Formula; Symmetry; Method; Remark; Magnetic moment [μB/formula unit]
orthorhombic CrTi2HfN4; Pmmm; rVV10; another spin order may be lower; 1.66
monoclinic NaCa15Y31GeO64; Cm; DFT-r2SCAN; -; 0.00
cubic TaFe4Hg; F-43m; HISS; another spin order may be lower; 9.86
monoclinic CrMoF7; P21/c; r²SCAN+U+rVV10; -; 0.00